First-principles data

NaLiBi2Te2Se2 in #166 by r2SCAN+rVV10 -> magnetic moment per atom 0.00 μB per atom
K2IrCl4F2 in I4/mmm by DFT (r2SCAN) -> magnetic moment per atom 0.00 μB per atom